Computed values

| formula | space group | functional | lowest zone-centre optic mode frequency (negative when imaginary) [cm-1] |
|---|---|---|---|
| Ti₃NbNi₂ | #42 | PBEsol | 139.5 |